Formula  Space group  Theory  Result
Sr2MnFeO6  Fm-3m, no. 225  HSE06  largest unsigned sphere-projected magnetic moment among iron sites 3.54 μ_B; largest unsigned sphere-projected magnetic moment among manganese sites 2.87 μ_B
Ra2CuWO6  I4/mmm, no. 139  HSE06  largest unsigned sphere-projected magnetic moment among copper sites 0.77 μ_B
Cu3Ni3S8  R-3m  HSE06  largest unsigned sphere-projected magnetic moment among nickel sites 0.87 μ_B; largest unsigned sphere-projected magnetic moment among copper sites 0.55 μ_B; largest unsigned sphere-projected magnetic moment among sulfur sites 0.12 μ_B
KFePdO4  P2/m, no. 10  HSE06  largest unsigned sphere-projected magnetic moment among iron sites 4.07 μ_B; largest unsigned sphere-projected magnetic moment among oxygen sites 0.22 μ_B
NaCe3Br8  R-3m, no. 166  HSE06  largest unsigned sphere-projected magnetic moment among cerium sites 1.24 μ_B
AgCoPO4  P-1  HSE06  largest unsigned sphere-projected magnetic moment among cobalt sites 2.63 μ_B
Ba2CaCu2MoO8  P4/mmm, no. 123  HSE06  largest unsigned sphere-projected magnetic moment among copper sites 0.64 μ_B
ordered MnI0.5Br0.5Cl  R3m, no. 160  HSE06  largest unsigned sphere-projected magnetic moment among manganese sites 4.54 μ_B
Mn3OF5  P-1  HSE06  largest unsigned sphere-projected magnetic moment among manganese sites 4.20 μ_B
iron tetrapolyvanadate  P21/c, no. 14  HSE06  largest unsigned sphere-projected magnetic moment among iron sites 4.04 μ_B
Na3VSiO4(BO3)  P21/m, no. 11  HSE06  largest unsigned sphere-projected magnetic moment among vanadium sites 0.78 μ_B
Pb2ReO5  P2/c, no. 13  HSE06  largest unsigned sphere-projected magnetic moment among rhenium sites 0.38 μ_B